First-principles data

Q: What does r2SCAN+U give for FeSb4O12 (No. 1)?
A: The largest spin moment within a sphere is 3.92 μB.

Task: estimate the r2SCAN result for MnCu4Au (Cmmm).
Answer: largest spin moment within a sphere 4.07 μB

Q: What does r2SCAN give for AgCrO4 (P21/c)?
A: The largest spin moment within a sphere is 0.34 μB.

Task: estimate the r2SCAN+U+rVV10 result for BiFe2I8 (No. 8).
Answer: largest spin moment within a sphere 3.80 μB

Q: What does r2SCAN give for MnIr2Zn (Fm-3m)?
A: The largest spin moment within a sphere is 3.49 μB.

Q: What does r2SCAN give for MgRuTeO6 (No. 102)?
A: The largest spin moment within a sphere is 1.14 μB and the best other order less best altermagnet is -6.0 meV per magnetic atom.

Q: What does r2SCAN give for CaMnZr2N4 (No. 63)?
A: The largest spin moment within a sphere is 3.05 μB.

Q: What does r2SCAN give for Mo2CoNi6 (C2/m)?
A: The largest spin moment within a sphere is 1.36 μB.

Q: What does r2SCAN give for TiCoAl2 (P4/mmm)?
A: The largest spin moment within a sphere is 0.80 μB.

Task: estimate the r2SCAN result for B19 TiPd.
Answer: largest spin moment within a sphere 0.70 μB

Task: estimate the r2SCAN result for D019 MoCo3.
Answer: largest spin moment within a sphere 1.27 μB and best other order less best altermagnet -64 meV per magnetic atom

Q: What does r2SCAN give for CrPt12Al3 (No. 123)?
A: The largest spin moment within a sphere is 3.12 μB.

Task: estimate the r2SCAN+U result for Am2TiVO6 (C2/m).
Answer: largest spin moment within a sphere 5.77 μB

Task: estimate the r2SCAN+U result for NaCu(SO4)F (C2/c).
Answer: largest spin moment within a sphere 0.77 μB, mean spin splitting in the top 1 eV of filled states 0.042 eV, mean spin splitting in the bottom 1 eV of empty states 0.015 eV and best other order less best altermagnet 0.1 meV per magnetic atom

Q: What does r2SCAN give for YSc3O (No. 14)?
A: The largest spin moment within a sphere is 0.19 μB and the best other order less best altermagnet is -8.6 meV per magnetic atom.

Q: What does r2SCAN give for MnFeAlSi (No. 119)?
A: The largest spin moment within a sphere is 2.86 μB.